ordered AlAs0.5P0.5 [P-4m2, #115], evaluated at temperature T = 300 K by r2SCAN -> lattice thermal conductivity within one 100 nm grain (a) 23 W/(m K), lattice thermal conductivity within one 100 nm grain (b) 23 W/(m K), lattice thermal conductivity within one 100 nm grain (c) 16 W/(m K)
Sr2PtN2 [I4/mmm, #139], evaluated at temperature T = 300 K by r2SCAN -> lattice thermal conductivity within one 100 nm grain (a) 4.6 W/(m K), lattice thermal conductivity within one 100 nm grain (b) 4.6 W/(m K), lattice thermal conductivity within one 100 nm grain (c) 6.9 W/(m K)